DFT results

formula & space group & case & functional & result \\
\hline
Mg$_{31}$Zn$_{8}$RuO$_{40}$ & P4/mmm, tetragonal & interstitial H & the study of a defect (r²SCAN, against HSE06's band edges) & defect formation energy at mid-gap under the most favorable growth conditions 3.31 eV \\
Ca$_{5}$V$_{3}$O$_{13}$ & P6$_{3}$/m, hexagonal & - & DFT (r2SCAN) & root-mean-square displacement of Ca along one axis at 298 K 0.101 Å; root-mean-square displacement of V along one axis at 298 K 0.083 Å; root-mean-square displacement of O along one axis at 298 K 0.123 Å \\
AgCu$_{2}$S$_{2}$O$_{10}$ & C2/m, monoclinic & - & DFT (r2SCAN) & volume per atom 12.0 Å^3/atom \\
PdTeBr$_{2}$ & P$\bar{1}$, triclinic & - & r²SCAN + SOC & valence-band spin splitting Δ$_{v}$ 0.00 meV; spin-splitting coefficient α$_{VB}$ 0.00 eV Å; spin-splitting energy ΔE (CB) 0.00 meV; CB spin-splitting coefficient α 0.00 eV Å \\